{"compound": "FeIr4ZnGa2", "space_group": "P4/mmm", "method": "SevenNet-l3i5 (machine-learned potential)", "remark": "doubtful: it relaxed to a cell whose proportions differ from the given one's by over 8%", "stiffness matrix element C11 [GPa]": 282.1, "stiffness matrix element C12 [GPa]": 137.8, "stiffness matrix element C13 [GPa]": 169.3, "stiffness matrix element C33 [GPa]": 312.4, "stiffness matrix element C44 [GPa]": 56.51}
{"compound": "PoSe3", "space_group": "Im-3m", "system": "biaxially strained by +2.25% in the (001) plane, cell otherwise fixed", "method": "r2SCAN+SOC", "computed Eg [eV]": 0.00}
{"compound": "CdIn5Sn2O12", "space_group": "R3", "method": "r2SCAN", "formation energy [eV/atom]": -1.73}
{"compound": "defect chalcopyrite HgIn2Te4", "method": "optB86b-vdW", "cell parameter a [Å]": 6.291, "unit-cell edge length c [Å]": 12.503, "measured": "a = 6.186, c = 12.37 Å (defect chalcopyrite (uncertain), 298 K)"}
{"compound": "Yb4OCl6", "space_group": "P63mc", "method": "r2SCAN", "u_rms of Yb along c at 298 K [Å]": 0.116, "square root of the mean-square displacement (MSD) of Yb along an axis normal to c at 298 K [Å]": 0.125, "u_rms of O along c at 298 K [Å]": 0.103, "square root of the mean-square displacement (MSD) of O along an axis normal to c at 298 K [Å]": 0.100, "u_rms of Cl along c at 298 K [Å]": 0.127, "square root of the mean-square displacement (MSD) of Cl along an axis normal to c at 298 K [Å]": 0.125}
{"compound": "CsCo2S2", "space_group": "I4/mmm", "method": "r2SCAN", "reflectance at a wavelength of 450 nm [%]": 16, "reflectance at a wavelength of 550 nm [%]": 35, "reflectance at a wavelength of 633 nm [%]": 25, "reflectance at a wavelength of 650 nm [%]": 23}
{"compound": "Ti3Pt", "space_group": "Pm-3n", "method": "HSE03", "average DOS within approximately ±0.4 eV of the Fermi level [states/eV per atom]": 0.957, "Voigt–Reuss–Hill shear modulus [GPa]": 51.22, "VRH Young's modulus [GPa]": 139.9, "stiffness matrix element C11 [GPa]": 257.0, "stiffness matrix element C12 [GPa]": 132.2, "stiffness matrix element C44 [GPa]": 44.89}
{"compound": "α-AgSO4", "space_group": "C2/c", "method": "HSE06", "high-frequency dielectric constant ε∞": 4.63, "refractive index n": 2.15, "Δn": 0.625, "optical reflectivity at photon energies below Eg": 0.134, "high-frequency polarizability α∞ [Å³ per formula unit]": 10.3}
{"compound": "Au5Ag5Al2", "space_group": "C2/m", "system": "substitutional nickel on the aluminum site, 1 out of 6", "method": "HSEsol", "average DOS within approximately ±0.4 eV of the Fermi level [states/eV per atom]": 0.244}
{"compound": "3R-MoTe2", "space_group": "R3m", "method": "r2SCAN and r2SCAN+rVV10", "maximum Pockels coefficient r_max [pm/V]": 2.83, "largest product of the cubed refractive index and the Pockels coefficient [pm/V]": 71.5, "maximum electro-optic figure of merit n³r/ε (ε along the field) [pm/V]": 8.12}
{"compound": "Cd3BeTe4", "space_group": "P-43m", "method": "r2SCAN+rVV10", "elastic constant C11 [GPa]": 61.5, "elastic constant C12 [GPa]": 38.8, "elastic constant C44 [GPa]": 23.6}
{"compound": "InAl4P3As2", "space_group": "Imm2", "method": "HSE06", "computed minimum direct band gap [eV]": 2.267}